Simulation summary

Formula	Space group	Theory	Result
tetragonal BaCaLa2Co	No. 123	r2SCAN	bulk modulus 21 GPa
triclinic C26H27NO4	No. 1	r2SCAN+rVV10 shifted to the HSE06 gap	onset of direct absorption at 1 per μm 4.47 eV; calculated onset above band gap 0.01 eV; onset of direct absorption at 10 per μm 4.66 eV; direct absorption at 589 nm 0.00 per μm; efficiency of an ideal solar cell 0.5 μm thick by direct absorption 0.0 %